{"formula": "YbClF", "sg": "P4/nmm", "case": "free carriers (electrons)", "xc": "HSE06 + spin-orbit coupling", "maximum PF/τ at 600 K with a Seebeck coefficient of at least 100 μV/K in magnitude [×10¹⁰ W/(m K² s)]": 11, "maximum PF/τ at 900 K with a Seebeck coefficient of at least 100 μV/K in magnitude [×10¹⁰ W/(m K² s)]": 24}
{"formula": "Ti5Ru4Ga", "sg": "P4/mmm", "case": "ruthenium-99 Mössbauer spectra", "xc": "DFT-r2SCAN", "mean isomer shift δ with respect to metallic ruthenium [mm/s]": 0.04}
{"formula": "Li2In2SiSe6", "sg": "Cc", "case": "Sn substituting for In (Sn_In), Wyckoff 4a (0.02, 0.4, 0.31), at the chemical potential limit that most favors the defect", "xc": "r²SCAN+rVV10 with HSE06 band edges", "formation energy in the +1 charge state with the Fermi level at the valence band maximum [eV]": -1.03, "formation energy in the 0 charge state with the Fermi level at the valence band maximum [eV]": 0.54, "formation energy in the -1 charge state with the Fermi level at the valence band maximum [eV]": 2.37}
{"formula": "Cs3GeS3", "sg": "C2/m", "xc": "r²SCAN+rVV10", "mean Bader atomic volume of cesium [Å3]": 38.4, "mean Bader atomic volume of germanium [Å3]": 15.4, "mean Bader atomic volume of sulfur [Å3]": 36.2}
{"formula": "C4H9PO4S", "sg": "Pc", "xc": "r²SCAN+D4", "volume [Å³/atom]": 10.7}
{"formula": "Li2PdH6", "sg": "Fm-3m", "xc": "DFT (LDA)", "static k value": 10.9}
{"formula": "FeV(BO3)2", "sg": "R32", "xc": "r²SCAN+U", "E_f [eV/atom]": -2.42}
{"formula": "BaNpO3", "sg": "Pm-3m", "xc": "DFT-HSE06", "calculated minimum direct band gap [eV]": 3.27}
{"formula": "RbYS2 (0001) (R-3m) grown on PbBi2S4 (100) (Pnma)", "xc": "r²SCAN+rVV10", "interface separation energy [J/m^2]": 0.676, "d_min (film–substrate) [Å]": 2.64, "interface dipole potential step ΔV [eV]": -3.61}
{"formula": "CsNaSbCl6", "sg": "P312", "xc": "DFT-HSE06", "calculated VBM–CBM gap [eV]": 0.96}
{"formula": "La4Al2O9", "sg": "P2_1/c", "case": "Co substituting for Al (Co_Al), 4e site (0.15, 0.19, 0.62)", "xc": "r²SCAN with HSE06 band edges", "(−/2−) CTL above the VBM [eV]": 4.83, "(−/2−) CTL below the CBM [eV]": 0.88, "(2−/3−) CTL above the VBM [eV]": 5.57}
{"formula": "MgRu2P2", "sg": "I4/mmm", "xc": "DFT-r2SCAN", "C11 [GPa]": 309, "C12 [GPa]": 146, "C13 [GPa]": 102, "C33 [GPa]": 256, "C44 [GPa]": 43.5, "C66 [GPa]": 147}